Calculations on GdCo3B2(11-22) surface (No. 191) with r²SCAN yield a specific surface energy of 2.37 J/m^2. Calculations on the (30-31) surface of BaRh3Sn2 (P6/mmm) with r²SCAN yield a specific surface energy of 1.20 J/m^2.